DFT results

| crystal | space group | theory | result |
|---|---|---|---|
| CaYRh2In4 | Amm2 | DFT-r2SCAN | Ca 3d projected DOS at the Fermi level (states/eV per Ca atom) 0.27; Y 4d projected DOS at the Fermi level (states/eV per Y atom) 0.61; Rh 4d projected DOS at the Fermi level (states/eV per Rh atom) 0.42; In 5s projected DOS at the Fermi level (states/eV per In atom) 0.053; In 5p projected DOS at the Fermi level (states/eV per In atom) 0.41 |
| Y2MnPt3Al4 | P-4m2 | DFT-r2SCAN | Y 4d projected DOS at the Fermi level (states/eV per Y atom) 0.79; Mn 3d projected DOS at the Fermi level (states/eV per Mn atom) 0.51; Pt 5d projected DOS at the Fermi level (states/eV per Pt atom) 0.23; Al 3p projected DOS at the Fermi level (states/eV per Al atom) 0.46 |